Calculated properties

| Crystal | Symmetry | Theory | Result | experiment |
|---|---|---|---|---|
| UV$_2$O$_8$ (uranyl metavanadate) | Pnma, #62 | r2SCAN | energy above hull 0.0 meV/atom; cohesive energy 6.19 eV/atom; density 4.21 g/cm³; formation energy with spin-orbit coupling -2.792 eV/atom | density 4.43 g/cm³ (orthorhombic, experimental density) |
| BaMgNiH$_4$ | P2$_1$3, #198 | r2SCAN | energy above hull 0.0 meV/atom; cohesive energy 3.03 eV/atom; density 4.17 g/cm³ | - |
| CrRhBr$_6$ | C2, #5 | r²SCAN+U+rVV10 | energy above hull 4 meV/atom; density 5.02 g/cm³ | - |
| SrCoO3 | C2221 | r²SCAN+U | energy above hull 39 meV/atom; density 5.66 g/cm³ | SrCoO3 (perovskite, Pm-3m): density 5.605 g/cm³ (from unit-cell volume) |
| Sr(OH)At | Pnma, #62 | r2SCAN | energy above hull 0.0 meV/atom; density 5.51 g/cm³; formation energy with spin-orbit coupling -1.881 eV/atom | - |
| UNa$_{5}$Se$_{5}$ | C2/m | r²SCAN+rVV10 | energy above hull 30 meV/atom; cohesive energy 3.64 eV/atom; density 4.14 g/cm³; formation energy with spin-orbit coupling -1.356 eV/atom | - |
| KAg2CeI6 | R-3 | r²SCAN+U | energy above hull 52 meV/atom; density 4.27 g/cm³ | - |
| C$_5$H$_7$ClN$_2$NiO$_4$ | Pna2$_1$, #33 | r²SCAN+rVV10 | energy above hull 172 meV/atom; cohesive energy 4.71 eV/atom; density 2.00 g/cm³ | - |
| SrBeF$_4$ (strontium fluoroberyllate) | P2$_1$/c, #14 | r2SCAN | energy above hull 7 meV/atom; cohesive energy 5.44 eV/atom; density 3.88 g/cm³ | - |
| C$_{10}$H$_{12}$N$_2$O$_4$Zn | P2/c, #13 | r²SCAN+rVV10 | energy above hull 122 meV/atom; cohesive energy 4.84 eV/atom; density 1.91 g/cm³ | - |
| RbAuGeS$_3$ | C2/m, #12 | r²SCAN+rVV10 | energy above hull 7 meV/atom; cohesive energy 3.69 eV/atom; density 4.56 g/cm³; formation energy with spin-orbit coupling -0.693 eV/atom | - |
| K$_2$Au$_2$PaTe$_4$ | C2/m, #12 | r²SCAN+rVV10 | energy above hull 16 meV/atom; cohesive energy 3.78 eV/atom; density 6.90 g/cm³; formation energy with spin-orbit coupling -0.848 eV/atom | - |
| CsRbCuBr$_4$ | P2$_1$/m, #11 | r²SCAN+rVV10 | energy above hull 21 meV/atom; cohesive energy 3.01 eV/atom; density 4.15 g/cm³ | - |
| Ag$_2$ZnO$_4$ | I4$_1$/a, #88 | r2SCAN | energy above hull 115 meV/atom; cohesive energy 3.10 eV/atom; density 7.08 g/cm³ | - |
| Fe$_2$OsBr$_8$ | C2/m, #12 | r²SCAN+U+rVV10 | energy above hull 103 meV/atom; density 4.87 g/cm³; formation energy with spin-orbit coupling -0.455 eV/atom | - |
| C$_{14}$H$_{10}$CdN$_{12}$S$_2$ | P2$_1$/c, #14 | r²SCAN+rVV10 | energy above hull 304 meV/atom; cohesive energy 4.92 eV/atom; density 1.96 g/cm³ | - |
| Cs$_3$Ca$_2$NpS$_6$ | C2/m, #12 | r²SCAN+rVV10 | energy above hull 15 meV/atom; cohesive energy 4.38 eV/atom; density 4.32 g/cm³; formation energy with spin-orbit coupling -1.872 eV/atom | - |
| C$_5$H$_6$N$_2$ | P2$_1$2$_1$2$_1$, #19 | r²SCAN+rVV10 | energy above hull 154 meV/atom; cohesive energy 4.85 eV/atom; density 1.39 g/cm³ | - |
| Ca$_3$Sn$_2$O$_7$ | Cmcm, #63 | r2SCAN | energy above hull 58 meV/atom; cohesive energy 5.30 eV/atom; density 4.95 g/cm³; formation energy with spin-orbit coupling -2.573 eV/atom | - |
| CsNpF$_5$ | C2/c, #15 | r2SCAN | energy above hull 66 meV/atom; cohesive energy 5.06 eV/atom; density 4.04 g/cm³; formation energy with spin-orbit coupling -3.708 eV/atom | - |
| K4CrO4(NO3)2 | P21/c | r2SCAN | energy above hull 0.0 meV/atom; cohesive energy 4.15 eV/atom; density 2.51 g/cm³ | - |
| NaEuGeO$_4$ | Pnma, #62 | r2SCAN | energy above hull 0.0 meV/atom; cohesive energy 5.05 eV/atom; density 5.16 g/cm³ | - |
| Rb$_3$U$_4$O$_{12}$ | R-3m, #166 | r²SCAN+U | energy above hull 24 meV/atom; density 7.34 g/cm³ | - |
| monoclinic Sb2OSeS | C2/m, No. 12 | r²SCAN+rVV10 | energy above hull 3 meV/atom; cohesive energy 3.53 eV/atom; density 5.39 g/cm³; formation energy with spin-orbit coupling -0.674 eV/atom | - |